formula & theory & remark & result \\
\hline
indium(101)/yttrium oxyfluoride (0001) interface & r2SCAN+rVV10 with HSE06 band edges & - & φ$_{Bn}$ 2.77 eV \\
orthorhombic indium(I) iodide (010) contacted by cubic ZrW$_2$(100) & r2SCAN+rVV10 with HSE06 band edges & this method failed a lab check: a barrier's change between two metals on one substrate & φ$_{Bn}$ 0.45 eV; φ$_{Bp}$ 0.97 eV \\
rhombohedral strontium cyanamide (11-20) contacted by orthorhombic iron carbide (010) & r2SCAN+rVV10 with HSE06 band edges & this method failed a lab check: a barrier's change between two metals on one substrate & φ$_{Bn}$ 1.99 eV; φ$_{Bp}$ 2.42 eV \\
iridium(001)/scandium phosphate (100) interface & r2SCAN+rVV10 with HSE06 band edges & - & φ$_{Bn}$ 2.84 eV \\
gallium(010)/lithium phosphate (110) interface & r2SCAN+rVV10 with HSE06 band edges & - & φ$_{Bn}$ 4.85 eV \\
orthorhombic disilicon dinitride oxide (010) contacted by hexagonal beryllium(0001) & r2SCAN+rVV10 with HSE06 band edges & this method failed a lab check: a barrier's change between two metals on one substrate & φ$_{Bn}$ 3.47 eV; φ$_{Bp}$ 3.18 eV \\
orthorhombic germanium selenide (001) contacted by cubic tetrairon nitride (110) & r2SCAN+rVV10 with HSE06 band edges & this method failed a lab check: a barrier's change between two metals on one substrate & φ$_{Bn}$ 0.87 eV; φ$_{Bp}$ 0.47 eV \\
LaIr$_5$ in contact with AlGaN$_2$(10-10) & r2SCAN with HSE06 band edges & this method failed its lab check & φ$_{Bn}$ 2.19 eV; φ$_{Bp}$ 2.00 eV \\
Im-3m Ta(110) on I-42d CuGaSe2(101) & r2SCAN+rVV10 with HSE06 band edges & this method failed a lab check: a barrier's change between two metals on one substrate & φ$_{Bn}$ 0.460 eV; φ$_{Bp}$ 0.904 eV \\
gallium nitride channel with an a-Al$_{0.7}$Ca$_{0.3}$O$_{1.35}$ dielectric & r2SCAN with hybrid band edges & a learned potential made the glass; this method failed a lab check: barrier for electrons & conduction band discontinuity (Al$_{0.7}$Ca$_{0.3}$O$_{1.35}$ relative to GaN) 2.31 eV \\
cubic barium oxide (100) contacted by hexagonal zirconium(0001) & r2SCAN+rVV10 with HSE06 band edges & this method failed a lab check: a barrier's change between two metals on one substrate & φ$_{Bn}$ 0.0708 eV; φ$_{Bp}$ 3.16 eV \\
trimolybdenum silicide in contact with aluminum phosphide (110) & r2SCAN with HSE06 band edges & this method failed a lab check: a barrier's change between two contacts on one III–V crystal; this method failed a lab check: a barrier's change between two nitrides or other such compounds on Si or Ge & φ$_{Bn}$ 0.64 eV; φ$_{Bp}$ 1.62 eV \\